compound  space group  system  functional  volume in RPBE [Å³ per atom]  formation energy in RPBE [eV per atom]  largest moment on an atom in RPBE [μB]
monoclinic Co5 Fe2  C2/m, monoclinic  compare: elements  RPBE  11.65  -0.020  2.79